trigonal Ge<sub>3</sub>Si<sub>2</sub>C (space group #156), point defect Al<sub>Si</sub> (site 1 of 2), sublattice concentration 1/18 by r2SCAN (remark: doubtful) → energy of substitution 0.48 eV
monoclinic Mo<sub>2</sub>CaO<sub>7</sub> (space group #4), n-type conduction by HSE06 + spin-orbit coupling (remark: The electrons are so heavy that they may hop rather than move in bands, which the calculation assumes) → thermopower S with 1e+18 carriers/cm³ at 900 K -816 μV K⁻¹, thermopower S with 1e+19 carriers/cm³ at 900 K -617 μV K⁻¹, thermopower S with 1e+20 carriers/cm³ at 900 K -419 μV K⁻¹, thermopower S with 1e+21 carriers/cm³ at 900 K -218 μV K⁻¹
orthorhombic Ga<sub>2</sub>MoWB<sub>2</sub> (space group #59) by r2SCAN → E<sub>form</sub> -0.23 eV atom⁻¹
PdRh2Te4 (space group C2/m) by HSE06 → calculated band gap in the presence of spin-orbit coupling 0.00 eV
orthorhombic TiLaO<sub>3</sub> (space group #62) by r2SCAN+U → antiferromagnetic transition temperature 40 K, magnetic transition temperature (MFA) 61 K, Weiss temperature θ<sub>W</sub> -4.8 K, energy width of the spin-wave spectrum 46 meV, maximum magnon propagation speed 10 km/s, velocity of the slowest spin waves 6.2 km/s; vs experiment: Néel temperature = 150 K (GdFeO3 type, powder, canted antiferromagnet, onset of net ferromagnetic ordering, magnetic susceptibility)
tetragonal CdZnGe<sub>2</sub>Bi<sub>4</sub> (space group #82) by PBEsol → lowest q = 0 optical phonon frequency ν<sub>opt</sub> (minus sign if imaginary) 17.37 cm^-1
monoclinic Cr<sub>2</sub>CoLi<sub>2</sub>O<sub>6</sub> (space group #12) by r2SCAN+U → calculated band gap E<sub>g</sub> 0.00 eV
monoclinic RhLa<sub>4</sub>PS<sub>2</sub> (space group #10) by r2SCAN+rVV10 → colour parameter L* 64, a* 2, CIELAB b* -3, chroma in the CIE L*a*b* colour space 4